DFT results

MoP$_2$(010) on a GaTe(20$\bar{1}$) substrate | r2SCAN+rVV10 | shortest distance across 3.00 Å | interface dipole 0.531 eV
HfZrSbP (P63mc) | r²SCAN | energy of formation -1.20 eV per atom
rhombohedral HgGeF$_6$ (R$\bar{3}$, #148), Ge$_\text{Hg}^{0}$, 32-atom cell, chemical potentials of the pure elements | HSE06 (remark: doubtful: it includes the strain energy of another functional's geometry) | defect formation energy -1.28 eV
pyrophanite (MnTiO$_3$), start: r²SCAN | G0W0@r2SCAN | band gap by G0W0 from r2SCAN 3.33 eV | least direct gap within one spin by G0W0 from r2SCAN 3.37 eV | splitting of the conduction edge between the spins by G0W0 from r2SCAN 0.00 eV | splitting of the valence edge between the spins by G0W0 from r2SCAN 0.00 eV
tetragonal Rb$_3$MgF$_6$ (I4/m, #87) | HSE06 | calculated least direct gap 0.29 eV
monoclinic FeCrV$_2$O$_8$ (C2/m, #12) | r2SCAN+U and HSE06 | highest polar longitudinal frequency 1049 cm-1
tetragonal FeNi$_4$Zn$_3$ (P4/mmm, #123) | r²SCAN | shear modulus 61.1 GPa | Young's modulus 163 GPa | Poisson ratio 0.34 | density 8.75 g/cm³ | hydrostatic bulk modulus 163 GPa | universal anisotropy index 3.8
GaPaF6 (Fm-3m) | r²SCAN | energy above hull 181 meV/atom | cohesive energy 5.19 eV/atom | density 3.34 g/cm³ | formation energy with spin-orbit coupling -3.398 eV/atom
tetragonal PdAuIn$_2$ (P4/mmm, #123), (110) surface, 7.0-Å-thick slab | HSE06 | calculated band gap 0.00 eV
glassy titanium-oxygen (33.3 at.% Ti and 66.7 at.% O), Fe$_\text{Ti}$, average over sites, Fermi level at the valence band maximum, elemental references bcc Fe and ω-phase Ti | r²SCAN (remark: the same calculation in HSE06 failed its lab check; a learned potential made the glass) | formation energy (charge +1) 5.57 eV | formation energy (charge 0) 6.17 eV | formation energy (charge -1) 7.21 eV | formation energy (charge -2) 9.81 eV | formation energy (charge -3) 12.84 eV
rock-salt ZrN, -2.4% (111) biaxial strain, out-of-plane dimension fixed | r2SCAN-L | density of states within about 0.2 eV of the Fermi level 0.321 states/eV per atom | mean Fermi velocity 10.17 10⁵ m/s | energy relative to the unstrained cell 27.65 meV/atom | mean in-plane stress, positive in tension -15.63 GPa
monoclinic Zr$_3$Co$_2$ (C2/m, #12) | r²SCAN | density 7.24 g/cm³ | energy above competing phases 63 meV/atom | cohesive energy 5.50 eV/atom | states at Fermi level 0.73 per eV per atom